Task: estimate the r2SCAN+rVV10 shifted to the HSE06 gap result for C18H30CoN8O10 [P-1].
Answer: zero-frequency electronic refractive index 1.71, optical permittivity ε_opt 2.91, RI at 589 nm 1.75, Δn (long-wavelength limit) 0.410, Δn at 589 nm 0.471 and Abbe number Vd 23